| formula | symmetry | system | theory | remark | result |
|---|---|---|---|---|---|
| BaPt2Ni | R-3m | lattice parameters set to BaIr2Ni values | r2SCAN | - | resistivity times mean free path, ρλ (in the basal plane) 7.351 10⁻¹⁶ Ω m²; resistivity times mean free path, ρλ (along c) 89.38 10⁻¹⁶ Ω m² |
| Y2Rh3PtSi4 | P-4m2 | - | r2SCAN | - | states at the Fermi level per eV per atom of its element (Y 4d) 0.55; states at the Fermi level per eV per atom of its element (Rh 4d) 0.34; states at the Fermi level per eV per atom of its element (Pt 5d) 0.20; states at the Fermi level per eV per atom of its element (Si 3p) 0.28 |
| Ti3Cu4Si4 | Immm | - | r2SCAN | - | elastic constant (C11) 262 GPa; elastic constant (C12) 108 GPa; elastic constant (C13) 96.6 GPa; elastic constant (C22) 241 GPa; elastic constant (C23) 95.5 GPa; elastic constant (C33) 293 GPa |
| LaPd3Ga4 | P4/mmm | - | r2SCAN | - | plasma frequency 5.69 eV; rms Fermi velocity 6.92 ×10⁵ m/s; resistivity times mean free path 11.0 ×10⁻¹⁶ Ω m²; lowest plasma frequency 3.89 eV; highest plasma frequency 6.40 eV; resistivity times mean free path along best axis 8.86 ×10⁻¹⁶ Ω m² |
| Ta4AlW5 | P4/mmm | +0.5% biaxial strain in the (001) plane | SevenNet-0 (machine-learned potential) | - | lowest optical phonon at the zone centre (negative if imaginary) 40.72 cm⁻¹ |
| berlinite-type BPO4 | - | p-type conduction | r2SCAN with spin–orbit coupling | - | Seebeck coefficient at 900 K (doping 1e+18 per cm³) 876 μV/K; Seebeck coefficient at 900 K (doping 1e+19 per cm³) 677 μV/K; Seebeck coefficient at 900 K (doping 1e+20 per cm³) 479 μV/K; Seebeck coefficient at 900 K (doping 1e+21 per cm³) 281 μV/K |
| Ni5CuSi3 | P63/mcm | - | r2SCAN | - | shear modulus 66 GPa; Young's modulus 180 GPa |
| CuPS | Pnma | - | r2SCAN | - | absorption of a small sphere in water (400 to 700 nm) 5.9 μm²/μm³; absorption of a small sphere in water (700 to 1350 nm) 1.7 μm²/μm³ |
| C20H14O2 | P-1 | - | r2SCAN+rVV10 shifted to the HSE06 gap | - | onset of direct absorption at 1 per μm 3.75 eV; theoretical onset above band gap 0.17 eV; onset of direct absorption at 10 per μm 4.24 eV; direct absorption at 589 nm 0.00 per μm; efficiency of an ideal solar cell 0.5 μm thick by direct absorption 0.5 % |
| Nb4BBi2 | I4/m | - | r2SCAN | - | field gradient Vzz (B) 1.08 ×10²¹ V/m²; field gradient's asymmetry (B) 0.00; quadrupole coupling size (B) 1.06 MHz; highest NQR line (B) 0.531 MHz; field gradient Vzz (Bi) -3.02 ×10²¹ V/m²; field gradient's asymmetry (Bi) 0.16 |
| Cd2HgZnSe4 | Cm | -0.8% biaxial strain parallel to (001) | B3PW91 | - | theoretical smallest direct gap 1.403 eV |
| Ag2CdSnBr6 | R3 | - | r2SCAN+rVV10 | - | electrons per atom (filled shells, Ag 4d) 9.9; band centre from the valence band top (filled shells, Ag 4d) -2.41 eV; electrons per atom (filled shells, Cd 4d) 10; band centre from the valence band top (filled shells, Cd 4d) -8.27 eV; electrons per atom (filled shells, Sn 5s) 2.0; band centre from the valence band top (filled shells, Sn 5s) -5.22 eV |
| beta-CaP2O6 | - | - | r2SCAN | - | static permittivity 7 |
| Sr2TeF2 | I4/mmm | - | r2SCAN | without LO-TO splitting | top optical phonon 288 cm⁻¹ |
| La2SnO | P4/nmm | - | r2SCAN | - | net moment 0.0 μB per atom |
| SrLaAgSe2S | Cmcm | selenium antisite on the sulfur site, in the growth limit that most favours this defect | r2SCAN+rVV10 with HSE06 band edges | - | formation energy with Fermi level in mid gap -0.01 eV |
| C2H8ClNOGe | P-1 | pressure: 4.5 GPa | HSE06+D3 | - | lattice constant a 5.312 Å; lattice constant b 5.929 Å; lattice constant c 8.268 Å; density 2.312 g/cm³; mean distance to the nearest neighbour 1.307 Å; shortest distance from H to its first shell of neighbours 1.084 Å |
| AuRhSe4 | C2/m | - | r2SCAN | - | absorption of a small sphere in water (400 to 700 nm) 12 μm²/μm³; absorption of a small sphere in water (700 to 1350 nm) 2.9 μm²/μm³ |
| Pt8CuGa2 | C2/m | - | r2SCAN | - | theoretical band gap 0.0 eV |
| 1T-HfS2 | - | tungsten substitutional on hafnium | DD-RSH-CAM | - | transition level above valence band (+2/+1) 0.40 eV; transition level below conduction band (+2/+1) 1.71 eV; transition level above valence band (+1/0) 0.73 eV; transition level below conduction band (+1/0) 1.37 eV; transition level above valence band (0/-1) 1.10 eV; transition level below conduction band (0/-1) 1.00 eV |
| orthorhombic LaInO3 | Pnma | (001) surface, ending in O over 2 O and La | r2SCAN | - | outer atoms move out from slab middle (O) -1.52 Å |
| PbCu2O3 | Pmmn | - | r2SCAN | - | density 7.284 g/cm³; mean distance to the nearest neighbour 1.962 Å; lattice constant a 3.942 Å; lattice constant b 11.22 Å; mean distance from Pb to its 6 nearest neighbours 2.626 Å |
| CuMgMn3O8 | C2/m | - | r2SCAN with spin–orbit coupling | - | orbital moments (spins along [0.19 0 1], Cu) 0.028 μB; orbital moments (spins along b, Cu) 0.029 μB |
| Mg2Ag2Au3 | C2/m | - | r2SCAN | - | electrons per atom (filled shells, Ag 4d) 9.9; band centre from the Fermi level (filled shells, Ag 4d) -5.03 eV; electrons per atom (filled shells, Au 5d) 9.8; band centre from the Fermi level (filled shells, Au 5d) -4.76 eV |